First-principles data

According to PET-MAD-S 1.6 (machine-learned potential), TiO2(B) [C2/m, monoclinic] has a unit cell volume (Z = 8) of 285.0 Å³ and a volume per atom of 11.88 Å³.